Simulation summary

Within PBE+U, KSr3V4O12 (P2) is found to have a conventional cell volume (20 atoms) of 239.0 Å³ and a volume per atom of 11.95 Å³.

Within r2SCAN+U, Na4NpO2(CO3)3 (Cc) is found to have a conventional cell volume of 945.4 Å³ and a number of formula units Z of 4.

Within GGA-PBE, Ni4ZnPb (P-6m2) is found to have a conventional cell volume (Z = 1) of 81.70 Å³.

Re3Ga2 (P-3m1) was studied in r²SCAN, where its conventional cell volume (5 atoms) equals 75.05 Å³.

TiCo2Zn3 (Cmmm) was studied in PET-OMat-S (machine-learned potential), where its conventional cell volume equals 158.2 Å³, its number of formula units Z equals 2 and its volume per atom equals 13.19 Å³.

Y6P2Sb3As (Cm) was studied in r²SCAN, where its conventional cell volume equals 637.2 Å³, its number of atoms in the cell equals 24 and its volume per atom equals 26.55 Å³.

Within r²SCAN, Rb2PbCuBr6 (Fm-3m) is found to have a conventional cell volume of 1314 Å³ and a number of formula units Z of 4.

NaSn4(PO4)3 (R3c) was studied in r²SCAN, where its conventional cell volume (hexagonal axes) equals 1961 Å³ and its number of formula units Z equals 6.

NaNb3Te4O16 (P21/m) was studied in r²SCAN, where its conventional cell volume (Z = 2) equals 683.0 Å³.

Within PET-MAD-S 1.6 (machine-learned potential), Au3Cu5 (Cmmm) is found to have a conventional cell volume (Z = 2) of 222.6 Å³.

Sr6SSe3Te2 (C2/m) was studied in SevenNet-l3i5 (machine-learned potential), where its conventional cell volume (24 atoms) equals 790.3 Å³ and its volume per atom equals 32.93 Å³.

Within PET-OMat-S (machine-learned potential), LiMnSeTe (Cm) is found to have a conventional cell volume of 209.2 Å³ and a number of atoms in the cell of 8.

C22H12S2 (P21) was studied in r2SCAN+D4, where its conventional cell volume equals 745.7 Å³, its number of formula units Z equals 2 and its volume per atom equals 10.36 Å³.

Within r²SCAN, NiAg7Al8 (Pm-3m) is found to have a conventional cell volume of 250.2 Å³ and a number of atoms in the cell of 16.

NbMnGe (I4/mmm) was studied in r²SCAN, where its conventional cell volume equals 180.8 Å³, its number of atoms in the cell equals 12 and its volume per atom equals 15.07 Å³.

Within r²SCAN, In6AlP6Sb (R3m) is found to have a conventional cell volume (hexagonal axes, 42 atoms) of 1100 Å³ and a volume per atom of 26.18 Å³.

Within HSE06+D3, C2HgN2Se2 (P21/c) is found to have a conventional cell volume of 316.6 Å³ and a number of atoms in the cell of 14.

Within LDA, TiS2 (P-3m1) is found to have a conventional cell volume of 52.15 Å³ and a number of formula units Z of 1.

MoGeSi (I4mm) was studied in r²SCAN, where its conventional cell volume (Z = 2) equals 85.20 Å³.

Os2CdZn4Ga (R-3m) was studied in GGA-PBE, where its conventional cell volume (hexagonal axes, 24 atoms) equals 361.2 Å³ and its volume per atom equals 15.05 Å³.

LaCuBeSi2 (I-4m2) was studied in r²SCAN, where its conventional cell volume equals 165.4 Å³, its number of formula units Z equals 2 and its volume per atom equals 16.54 Å³.

Within r²SCAN, Nb5Ru6Pt (Immm) is found to have a conventional cell volume (24 atoms) of 374.2 Å³.

hcp Cd was studied in PW91, where its conventional cell volume (2 atoms) equals 45.44 Å³ and its volume per atom equals 22.72 Å³.

Within LDA, Cd3Hg2Se5 (R3m) is found to have a conventional cell volume (hexagonal axes) of 830.4 Å³ and a number of atoms in the cell of 30.

Within GGA-PBE, PbZn2S2Se (P3m1) is found to have a conventional cell volume of 302.3 Å³ and a number of formula units Z of 2.

Si3C5 (P-43m) was studied in revPBE, where its conventional cell volume (Z = 1) equals 74.80 Å³ and its volume per atom equals 9.350 Å³.

Within GGA-PBEsol, rock salt LiCl is found to have a conventional cell volume of 129.6 Å³, a number of atoms in the cell of 8 and a volume per atom of 16.20 Å³.

Ga2Si2O7 (C2/m) was studied in HSE, where its conventional cell volume equals 228.9 Å³, its number of formula units Z equals 2 and its volume per atom equals 10.41 Å³.

Within r²SCAN, CsKCd2P2 (C2/m) is found to have a conventional cell volume of 363.0 Å³ and a number of formula units Z of 2.

Within r²SCAN, TiNi3Ge2 (P63/mmc) is found to have a conventional cell volume (Z = 2) of 150.7 Å³.

SnO2 (P42/nmc) was studied in optB86b-vdW, where its conventional cell volume equals 69.03 Å³ and its number of atoms in the cell equals 6.

Ga3Al3SbP2As3 (Cm) was studied in GGA-PBEsol, where its conventional cell volume (Z = 2) equals 546.7 Å³.